Calculations on Mg7In2Al2 (C2/m) with r2SCAN yield a heat of formation of 0.02 eV/atom.

With HSE06, we obtain for a Zn monovacancy (V_Zn) in Zn3BeSe4 (P-43m) (remark: further charges may be stable) a (2+/0) transition level below the conduction band of 2.71 eV, a (0/-) acceptor level above the valence band of 0.74 eV, a (0/-) acceptor level below the conduction band of 2.25 eV, a (-/2-) double acceptor level above the valence band of 0.89 eV and a (-/2-) double acceptor level below the conduction band of 2.09 eV.